When tetragonal Pt2TiZn (I4/mmm) is calculated with r2SCAN, the average imaginary part of the interband relative permittivity (800–2500 nm) is 34.

We ran r²SCAN+rVV10 on monoclinic C6H8N2 (P2_1/c) and found that its dE_g/dP is -149 meV/GPa, its computed band-gap deformation potential dE_g/d ln V is 1.77 eV, its computed hydrostatic deformation potential of the lowest direct gap (dE/d ln V) is 1.36 eV and its inverse volume compressibility is 11.9 GPa.

When the (110) surface of tetragonal Ca2CoO7Si2 (P-42_1m) (outermost layer SiO, subsurface 2 O, from the bulk band edges) is calculated with r²SCAN+U, the conduction band minimum below the vacuum level is 1.67 eV.

We ran PBEsol on trigonal Co5Fe2Ni3 (P3m1) and found that its E_form is 0.02 eV per atom.

When Y3GeS6 (Cmc21) is calculated with HSE06, the computed energy gap is 0.00 eV.

We ran r2SCAN on orthorhombic Cu2GaLa2 (Cmmm) and found that its CIELAB lightness L* is 81, its a* coordinate in CIELAB color space is -3, its colour coordinate b* is 3 and its C*_ab is 4.

We ran r2SCAN on rhombohedral Ag3BO3 (R-3c) and found that its principal component of the electric field gradient at the silver site is -17.4 ×10²¹ V/m², its Ag-site field-gradient asymmetry parameter is 0.49, its principal component of the electric field gradient at the boron site is 2.62 ×10²¹ V/m², its B-site field-gradient asymmetry parameter is 0.00, its magnitude of the B quadrupole coupling constant is 2.57 MHz and its highest nuclear quadrupole resonance frequency of boron is 1.28 MHz.

We ran r2SCAN on cubic MoW7 (Im-3m) and found that its Fermi-level density of states is 0.38 per eV per atom.

We ran r2SCAN on tetragonal Au2S4Sr (I4_1/a) and found that its highest lattice vibrational frequency is 369 cm⁻¹, its mean phonon frequency is 198 cm⁻¹, its Debye temperature from the first moment of the phonon density of states is 381 K, its largest phonon band gap is 55 cm⁻¹, its ZPVE is 36.9 meV per atom and its specific heat capacity at constant volume c_V (T = 298 K) is 0.260 kJ/(kg K).

When orthorhombic B4Cr3Si (Pmmm) is calculated with r2SCAN, the width of the photon-energy interval showing hyperbolic behaviour is 0.00 eV, the C* is 4, the lightness in CIE L*a*b* colour space is 78, the CIELAB red–green component is -2, the b* is 4 and the smallest principal plasma frequency ħω_p is 1.89 eV.

When monoclinic Mg6NbPb3V2 (C2/m) (lattice fixed to that of Mg6Ti2NbPb3) is calculated with HSE06, the net spin moment is 0.31 μB per atom.

When a neutral vacancy on the C sublattice in hexagonal AlCNbZr (P-6m2) (32-atom simulation cell, with respect to the elemental phases) is calculated with mBEEF (remark: doubtful: it includes the strain energy of another functional's geometry), the defect formation enthalpy ΔH_f is 3.24 eV.

When HfPd3Pt4 (Immm) is calculated with r2SCAN, the cell volume per atom is 15.6 Å³/atom.

When C4H4Li2O6 (C2221) is calculated with r²SCAN+rVV10, the ΔE_hull is 134 meV per atom, the cohesive energy is 4.95 eV per atom and the density is 1.81 g/cm^3.

We ran r²SCAN+U on monoclinic CoO6RuSr2 (C2/m) and found that its ΔE to next VB (same spin) is 0.26 eV.

We ran r2SCAN on the (112) surface of orthorhombic B2DyFe5 (Immm) and found that its workfunction is 3.92 eV.

When cubic AgCuHfIn (F-43m) is calculated with PBEsol (remark: without LO-TO splitting), the top zone-centre optical mode is 154 cm⁻¹.

We ran rVV10 on BaTiSi3O9 (P-6c2) and found that its E_form is -3.08 eV per atom.

We ran HSE12 on Hf4Au4In3Ga (P-43m) and found that its bulk elastic modulus is 128 GPa.

We ran PBEsol + SOC on tetragonal SiW (P4/nmm) and found that its T_c (μ* = 0.10) is 0.00 K and its T_c (μ* = 0.16) is 0.00 K.

When trigonal Cl6Fr2Pa (P-3m1) is calculated with HSE06, the computed smallest direct gap is 3.40 eV.

When monoclinic Cs2Pr2Se6Zr (C2/m) is calculated with r²SCAN+rVV10, the d_NN(Zr–Se) is 2.73 angstrom, the d_NN(Pr–Se) is 2.97 angstrom and the d_NN(Cs–Se) is 3.56 angstrom.

We ran PET-OMat-S (machine-learned potential) on tetragonal Al2CrZn (I-4m2) (lattice fixed to that of WZnAl2) and found that its frequency of the lowest Γ-point optical mode (negative values denote imaginary frequencies) is 153.9 cm⁻¹.

When RbLiMgSe2 (I-4m2) is calculated with MACE-MPA-0+D3(BJ) (machine-learned potential), the E_form is -1.33 eV per atom.

We ran r2SCAN on monoclinic Ba3Mg2O14Si4Sr (Cm) and found that its highest lattice vibrational frequency is 1059 cm⁻¹, its highest LO phonon frequency at Γ is 1059 cm⁻¹, its mean phonon frequency is 420 cm⁻¹, its Debye temperature from the first moment of the phonon density of states is 805 K, its largest phonon band gap is 166 cm⁻¹ and its ZPVE is 78.1 meV per atom.

We ran r2SCAN on orthorhombic Ca3Ru2Zn9 (Immm) and found that its elastic constant C11 is 136 GPa, its elastic constant C12 is 45.8 GPa, its elastic constant C13 is 55.0 GPa, its elastic constant C22 is 106 GPa, its elastic constant C23 is 38.7 GPa and its elastic constant C33 is 85.8 GPa.

We ran HSE06 + SOC on conduction electrons in rhombohedral Ga4HgP4Se (R3m) and found that its S (600 K, doping 1e+18 cm⁻³) is -431 μV K⁻¹, its S (600 K, doping 1e+19 cm⁻³) is -274 μV K⁻¹, its S (600 K, doping 1e+20 cm⁻³) is -189 μV K⁻¹ and its S (600 K, doping 1e+21 cm⁻³) is -84 μV K⁻¹.

When orthorhombic O7UY3 (Cmcm) is calculated with HSE06, the computed energy gap is 3.53 eV.

When Zr2NiSi (Amm2) is calculated with r2SCAN, the 450 nm reflectance is 44 %, the 550 nm reflectance is 51 %, the 633 nm reflectance is 58 % and the 650 nm reflectance is 58 %.

We ran r²SCAN+U on monoclinic BaBr2CeI2 (C2/c) and found that its computed smallest direct gap is 0.07 eV and its computed band-gap energy (incl. SOC) is 0.06 eV.

When orthorhombic NbPtZr2 (Ama2) is calculated with r2SCAN, the bulk elastic modulus is 163 GPa.

We ran r2SCAN on tetragonal AuMnZn6 (P4/mmm) and found that its net spin moment is 0.44 μB per atom.